First-principles data

[r²SCAN, harmonic] ThAu2Al2 in I4/mmm, element: Au: root-mean-square displacement of Au along one axis at 298 K by r2SCAN = 0.088 Å